Calculated properties

When NiPd11Tl4H3 (P4mm) is calculated with r2SCAN, the unit-cell volume (Z = 1) is 267.7 Å³. When SiGe (R$\bar{3}$m, no. 166) is calculated with LAK, the unit-cell volume (hexagonal axes) is 265.7 Å³, the number of formula units Z is 6 and the volume per atom is 22.14 Å³. We ran PBEsol on NbPtCo$_{2}$ (Amm2, no. 38) and found that its unit-cell volume (Z = 4) is 207.3 Å³. When Ba$_{4}$CoRe$_{2}$O$_{12}$ (R$\bar{3}$m, no. 166) is calculated with r2SCAN, the unit-cell volume (hexagonal axes) is 782.6 Å³, the number of atoms in the cell is 57 and the volume per atom is 13.73 Å³. When Zn$_{2}$TiO$_{4}$ (P4$_{1}$22, no. 91) is calculated with r2SCAN, the unit-cell volume (28 atoms) is 301.6 Å³. We ran r2SCAN+rVV10 on NaRhTe$_{2}$ (R$\bar{3}$m, no. 166) and found that its unit-cell volume (hexagonal axes) is 299.2 Å³ and its number of formula units Z is 3. We ran PBEsol on Ba$_{2}$AgAu$_{4}$Sb$_{3}$ (P$\bar{4}$m2, no. 115) and found that its unit-cell volume (10 atoms) is 250.7 Å³. We ran r2SCAN on NaY$_{3}$Sc$_{4}$Si$_{3}$Te (P4/nmm, no. 129) and found that its unit-cell volume (Z = 2) is 571.2 Å³. We ran r2SCAN0 on CrP$_{4}$ (C2/c, no. 15) and found that its unit-cell volume (Z = 4) is 317.6 Å³. When MgYAuPb (F$\bar{4}$3m, no. 216) is calculated with PBE, the unit-cell volume (16 atoms) is 377.8 Å³. When FeSi-type PtAl is calculated with BLYP, the unit-cell volume is 123.9 Å³ and the number of atoms in the cell is 8. We ran r2SCANh on Ga$_{5}$Si$_{2}$As$_{5}$ (P$\bar{4}$2$_{1}$c, no. 114) and found that its unit-cell volume (Z = 2) is 552.5 Å³ and its volume per atom is 23.02 Å³.